DFT results

formula  symmetry  theory  remark  result
As1 N2 O2 Sb1  #1  r2SCAN  -  unit cell volume (6 atoms) 104.0 Å³; volume per atom 17.33 Å³
Bi1 O2 S1 Sb1  #63  r2SCAN  -  unit cell volume (Z = 4) 340.0 Å³
Li2 Se4 Si1 Zn1  #7  HSEsol  -  unit cell volume (16 atoms) 356.2 Å³
sodium silver tantalum nitride NaAgTa2N4  #1  PBEsol  doubtful: it relaxed to a cell whose proportions differ from the given one's by over 8%  unit cell volume (Z = 3) 356.7 Å³
Cs1 Hg2 Rb1 S4 Tl2  #3  r2SCAN+D4  -  unit cell volume 339.3 Å³; number of formula units Z 1; volume per atom 33.93 Å³
hafnium tungsten carbide HfW3C4  #12  PBEsol  -  unit cell volume (16 atoms) 170.9 Å³
Al5 As4 Bi3 In2  #160  LDA  -  unit cell volume (hexagonal axes) 1145 Å³; number of formula units Z 3
Br8 Cs1 H2 Mo1  #2  r2SCAN+U+rVV10  -  unit cell volume 340.3 Å³; number of atoms in the cell 12
intermetallic LaFeCo2  #166  HSE06  -  unit cell volume (hexagonal axes) 241.3 Å³; number of formula units Z 3
Bi1 O4 P1  #63  r2SCAN  -  unit cell volume 322.3 Å³; number of formula units Z 4
thallium lutetium telluride TlLuTe2  #194  MACE-MPA-0 (machine-learned potential)  -  unit cell volume (Z = 2) 277.0 Å³
Ac1 Br1 S1  #129  r2SCAN  -  unit cell volume (Z = 2) 192.9 Å³; volume per atom 32.15 Å³
gold aluminum phosphide Au4AlP10  #160  r2SCAN  -  unit cell volume (hexagonal axes, Z = 3) 845.5 Å³
Cs2 Li2 Se1 Te1  #99  PBEsol  -  unit cell volume 186.0 Å³; number of formula units Z 1
manganese niobium iodide MnNbI6  #146  r2SCAN+U+rVV10  -  unit cell volume (hexagonal axes) 882.0 Å³; number of atoms in the cell 24
cubic MoC  #225  optB86b-vdW  -  unit cell volume 82.76 Å³; number of atoms in the cell 8